{"compound": "GaBNP", "space_group": "P3m1", "system": "at p = 8 GPa", "method": "GGA-PBEsol", "lowest optical phonon at the zone centre (negative if imaginary) [cm⁻¹]": 151.1, "mean lattice thermal conductivity at 300 K [W/(m K)]": 171.0, "lattice thermal conductivity across the c axis at 300 K [W/(m K)]": 201.8, "lattice thermal conductivity along the c axis at 300 K [W/(m K)]": 109.2, "mean lattice thermal conductivity at 300 K with a single isotope of each element [W/(m K)]": 184.6}
{"compound": "TlLi2AsO4", "space_group": "I-42m", "method": "GGA-PBEsol", "lowest optical phonon at the zone centre (negative if imaginary) [cm⁻¹]": 74.87, "mean electronic relative permittivity": 4.152, "long-wavelength refractive index (mean over directions)": 2.038, "birefringence (extraordinary less ordinary index)": -0.017}
{"compound": "AlCuIrMg", "space_group": "F-43m", "method": "HSE", "lowest optical phonon at the zone centre (negative if imaginary) [cm⁻¹]": 122.9}
{"compound": "ZnCdMg4S6", "space_group": "P2/m", "method": "r²SCAN", "lowest optical phonon at the zone centre (negative if imaginary) [cm⁻¹]": 61.94}
{"compound": "LaAl2SiSn", "space_group": "P3m1", "method": "PET-OMAD-S (machine-learned potential)", "lowest optical phonon at the zone centre (negative if imaginary) [cm⁻¹]": 81.97}
{"compound": "AgHg2GaTe4", "space_group": "I-42m", "method": "GGA-PBEsol", "lowest optical phonon at the zone centre (negative if imaginary) [cm⁻¹]": 24.91}
{"compound": "KAcSe2", "space_group": "R-3m", "system": "biaxially strained by -3% in the (0001) plane, cell otherwise fixed", "method": "r²SCAN", "lowest optical phonon at the zone centre (negative if imaginary) [cm⁻¹]": 95.14, "mean electronic relative permittivity": 4.624, "long-wavelength refractive index (mean over directions)": 2.150, "birefringence (extraordinary less ordinary index)": -0.222}
{"compound": "In3P2Bi", "space_group": "I-4m2", "method": "r²SCAN", "remark": "doubtful: differences from other cells or methods may come from unequal k-meshes, smearings or other settings", "lowest optical phonon at the zone centre (negative if imaginary) [cm⁻¹]": 33.40}
{"compound": "SnBr2", "space_group": "C2/m", "system": "at p = 4 GPa", "method": "rVV10", "lowest optical phonon at the zone centre (negative if imaginary) [cm⁻¹]": 36.98}
{"compound": "Sr2WTiO6", "space_group": "C2/m", "method": "SevenNet-l3i5 (machine-learned potential)", "lowest optical phonon at the zone centre (negative if imaginary) [cm⁻¹]": 41.92}
{"compound": "BeAg2GeTe3Se", "space_group": "P1", "method": "r²SCAN", "lowest optical phonon at the zone centre (negative if imaginary) [cm⁻¹]": 28.97}
{"compound": "Ti2PbSrO6", "space_group": "Pmm2", "method": "MACE-MPA-0 (machine-learned potential)", "lowest optical phonon at the zone centre (negative if imaginary) [cm⁻¹]": 67.33}
{"compound": "Sb2TlO4F", "space_group": "C2/m", "method": "GGA-PBEsol", "lowest optical phonon at the zone centre (negative if imaginary) [cm⁻¹]": 26.56}
{"compound": "Co3TiB", "space_group": "Pm-3m", "system": "lattice fixed to that of ZrCo3B", "method": "GGA-PBEsol", "lowest optical phonon at the zone centre (negative if imaginary) [cm⁻¹]": 115.3}
{"compound": "ZnYPO", "space_group": "R-3m", "system": "+4.5% [1-100]/[11-20] shear strain", "method": "HSE", "lowest optical phonon at the zone centre (negative if imaginary) [cm⁻¹]": 90.77}
{"compound": "3R-MoSe2", "space_group": "R3m", "method": "LDA", "lowest optical phonon at the zone centre (negative if imaginary) [cm⁻¹]": 171.8}